Computed values

Formula; Symmetry; Theory; Result; experimental value
FePdF5; C2/m; r²SCAN+U; "theoretical density 3.99 g/cc; ΔE vs. competing phases 68 meV atom⁻¹"; -
beta-osmium tetraphosphide; -; r²SCAN; "theoretical density 6.66 g/cc; ΔE vs. competing phases -35 meV atom⁻¹; E_coh 4.80 eV per atom"; density 6.73 g/cm³ (h (triclinic), 298 K, X-ray density)
KCoO2; I-4; r²SCAN+U; "theoretical density 3.57 g/cc; ΔE vs. competing phases 29 meV atom⁻¹"; KCoO2 (tetragonal, P4/nmm): density 3.65 g/cm³ (powder, directly measured, not X-ray density)
Cs3CoS3; C2/m; PBEsol; "theoretical density 4.09 g/cc; electronic density of states at the Fermi level N(EF) 1.14 per eV per atom"; -